Calculated properties

compound & symmetry & functional & formation energy from the elements [eV/atom] \\
\hline
TaSiC2 & Pmm2 & r²SCAN & 0.45 \\
RuCo4Cu3 & Pmmm & MACE-MPA-0 (machine-learned potential) & 0.21 \\
RbIn2TaCl8 & P2/m & r²SCAN+rVV10 & -1.52 \\
Hf3Zr2N4 & C2/m & MACE-MPA-0 (machine-learned potential) & -1.64 \\